Computed values

According to Boltzmann equation in PET-OMAD (on a structure that the potential relaxed and DFT didn't), MgCl2 (magnesium dichloride) (Pnnm) (temperature: 300) has an average phonon thermal conductivity at 300 K from Boltzmann transport with an ML potential of 3.20 W m-1 K-1, a MLIP-BTE lattice thermal conductivity κ_L in the best-conducting direction at 300 K of 4.20 W m-1 K-1, a smallest eigenvalue of κ_lat (ML potential, phonon BTE, T = 300 K) of 2.60 W m-1 K-1, a ratio of largest to smallest principal lattice thermal conductivity at 300 K from the phonon Boltzmann equation with a machine-learnt potential of 1.58, a mean lattice contribution to the thermal conductivity at 300 K with all elements monoisotopic (Boltzmann equation, machine-learnt potential) of 3.30 W m-1 K-1 and an average phonon linewidth as a percentage of frequency at 300 K from a BTE calculation with a machine learning potential (MLP) of 3.3 %. At the Boltzmann equation in PET-MAD, on a structure that the potential relaxed and DFT didn't level, Sr5Cd2Se7 (C2/m) (temperature: 300) shows an average phonon thermal conductivity at 300 K from Boltzmann transport with an ML potential of 1.09 W m-1 K-1, a MLIP-BTE lattice thermal conductivity κ_L in the best-conducting direction at 300 K of 1.14 W m-1 K-1, a smallest eigenvalue of κ_lat (ML potential, phonon BTE, T = 300 K) of 1.01 W m-1 K-1, a ratio of largest to smallest principal lattice thermal conductivity at 300 K from the phonon Boltzmann equation with a machine-learnt potential of 1.13, a mean lattice contribution to the thermal conductivity at 300 K with all elements monoisotopic (Boltzmann equation, machine-learnt potential) of 1.09 W m-1 K-1 and an average phonon linewidth as a percentage of frequency at 300 K from a BTE calculation with a machine learning potential (MLP) of 5.4 %. According to Boltzmann equation in PET-MAD, on a structure that the potential relaxed and DFT didn't, HfSeS (P-3m1) (temperature: 300) has an average phonon thermal conductivity at 300 K from Boltzmann transport with an ML potential of 7.28 W m-1 K-1, a MLIP-BTE lattice thermal conductivity κ_L in the best-conducting direction at 300 K of 10.74 W m-1 K-1, a smallest eigenvalue of κ_lat (ML potential, phonon BTE, T = 300 K) of 0.35 W m-1 K-1, a ratio of largest to smallest principal lattice thermal conductivity at 300 K from the phonon Boltzmann equation with a machine-learnt potential of 30.64, a mean lattice contribution to the thermal conductivity at 300 K with all elements monoisotopic (Boltzmann equation, machine-learnt potential) of 7.35 W m-1 K-1 and an average phonon linewidth as a percentage of frequency at 300 K from a BTE calculation with a machine learning potential (MLP) of 2.8 %. According to Boltzmann equation in PET-OMat, on a structure that the potential relaxed and DFT didn't, TiFeOsSi (P4/nmm) (temperature: 300) has an average phonon thermal conductivity at 300 K from Boltzmann transport with an ML potential of 17.37 W m-1 K-1, a MLIP-BTE lattice thermal conductivity κ_L in the best-conducting direction at 300 K of 18.97 W m-1 K-1, a smallest eigenvalue of κ_lat (ML potential, phonon BTE, T = 300 K) of 14.17 W m-1 K-1, a ratio of largest to smallest principal lattice thermal conductivity at 300 K from the phonon Boltzmann equation with a machine-learnt potential of 1.34, a mean lattice contribution to the thermal conductivity at 300 K with all elements monoisotopic (Boltzmann equation, machine-learnt potential) of 18.08 W m-1 K-1 and an average phonon linewidth as a percentage of frequency at 300 K from a BTE calculation with a machine learning potential (MLP) of 0.5 %. According to Boltzmann equation in PET-MAD, on a structure that the potential relaxed and DFT didn't, Na3AgSn2O6 (C2/m) (temperature: 300) has an average phonon thermal conductivity at 300 K from Boltzmann transport with an ML potential of 4.20 W m-1 K-1, a MLIP-BTE lattice thermal conductivity κ_L in the best-conducting direction at 300 K of 5.31 W m-1 K-1, a smallest eigenvalue of κ_lat (ML potential, phonon BTE, T = 300 K) of 3.18 W m-1 K-1, a ratio of largest to smallest principal lattice thermal conductivity at 300 K from the phonon Boltzmann equation with a machine-learnt potential of 1.67, a mean lattice contribution to the thermal conductivity at 300 K with all elements monoisotopic (Boltzmann equation, machine-learnt potential) of 4.25 W m-1 K-1 and an average phonon linewidth as a percentage of frequency at 300 K from a BTE calculation with a machine learning potential (MLP) of 2.0 %. At the Boltzmann equation in PET-MAD, on a structure that the potential relaxed and DFT didn't level, PbHg2S2Br2 (I212121) (temperature: 300) shows an average phonon thermal conductivity at 300 K from Boltzmann transport with an ML potential of 0.32 W m-1 K-1, a MLIP-BTE lattice thermal conductivity κ_L in the best-conducting direction at 300 K of 0.36 W m-1 K-1, a smallest eigenvalue of κ_lat (ML potential, phonon BTE, T = 300 K) of 0.30 W m-1 K-1, a ratio of largest to smallest principal lattice thermal conductivity at 300 K from the phonon Boltzmann equation with a machine-learnt potential of 1.19, a mean lattice contribution to the thermal conductivity at 300 K with all elements monoisotopic (Boltzmann equation, machine-learnt potential) of 0.33 W m-1 K-1 and an average phonon linewidth as a percentage of frequency at 300 K from a BTE calculation with a machine learning potential (MLP) of 6.4 %. At the Boltzmann equation in PET-MAD, on a structure that the potential relaxed and DFT didn't level, CsZnSb2 (P21/c) (temperature: 300) shows an average phonon thermal conductivity at 300 K from Boltzmann transport with an ML potential of 0.43 W m-1 K-1, a MLIP-BTE lattice thermal conductivity κ_L in the best-conducting direction at 300 K of 0.65 W m-1 K-1, a smallest eigenvalue of κ_lat (ML potential, phonon BTE, T = 300 K) of 0.24 W m-1 K-1, a ratio of largest to smallest principal lattice thermal conductivity at 300 K from the phonon Boltzmann equation with a machine-learnt potential of 2.74, a mean lattice contribution to the thermal conductivity at 300 K with all elements monoisotopic (Boltzmann equation, machine-learnt potential) of 0.43 W m-1 K-1 and an average phonon linewidth as a percentage of frequency at 300 K from a BTE calculation with a machine learning potential (MLP) of 3.4 %. At the Boltzmann equation in PET-MAD, on a structure that the potential relaxed and DFT didn't level, CsGaOBr2 (Pbcm) (temperature: 300) shows an average phonon thermal conductivity at 300 K from Boltzmann transport with an ML potential of 0.77 W m-1 K-1, a MLIP-BTE lattice thermal conductivity κ_L in the best-conducting direction at 300 K of 1.42 W m-1 K-1, a smallest eigenvalue of κ_lat (ML potential, phonon BTE, T = 300 K) of 0.42 W m-1 K-1, a ratio of largest to smallest principal lattice thermal conductivity at 300 K from the phonon Boltzmann equation with a machine-learnt potential of 3.36, a mean lattice contribution to the thermal conductivity at 300 K with all elements monoisotopic (Boltzmann equation, machine-learnt potential) of 0.78 W m-1 K-1 and an average phonon linewidth as a percentage of frequency at 300 K from a BTE calculation with a machine learning potential (MLP) of 3.4 %. At the Boltzmann equation in PET-MAD, on a structure that the potential relaxed and DFT didn't level, KSrBiO3 (P-3) (temperature: 300) shows an average phonon thermal conductivity at 300 K from Boltzmann transport with an ML potential of 1.18 W m-1 K-1, a MLIP-BTE lattice thermal conductivity κ_L in the best-conducting direction at 300 K of 1.30 W m-1 K-1, a smallest eigenvalue of κ_lat (ML potential, phonon BTE, T = 300 K) of 1.12 W m-1 K-1, a ratio of largest to smallest principal lattice thermal conductivity at 300 K from the phonon Boltzmann equation with a machine-learnt potential of 1.16, a mean lattice contribution to the thermal conductivity at 300 K with all elements monoisotopic (Boltzmann equation, machine-learnt potential) of 1.18 W m-1 K-1 and an average phonon linewidth as a percentage of frequency at 300 K from a BTE calculation with a machine learning potential (MLP) of 7.2 %. According to Boltzmann equation in PET-OMAD (on a structure that the potential relaxed and DFT didn't), IrSbTe (P213) (temperature: 300) has an average phonon thermal conductivity at 300 K from Boltzmann transport with an ML potential of 17.90 W m-1 K-1, a MLIP-BTE lattice thermal conductivity κ_L in the best-conducting direction at 300 K of 17.90 W m-1 K-1, a smallest eigenvalue of κ_lat (ML potential, phonon BTE, T = 300 K) of 17.9 W m-1 K-1, a ratio of largest to smallest principal lattice thermal conductivity at 300 K from the phonon Boltzmann equation with a machine-learnt potential of 1.00, a mean lattice contribution to the thermal conductivity at 300 K with all elements monoisotopic (Boltzmann equation, machine-learnt potential) of 18.30 W m-1 K-1 and an average phonon linewidth as a percentage of frequency at 300 K from a BTE calculation with a machine learning potential (MLP) of 0.2 %.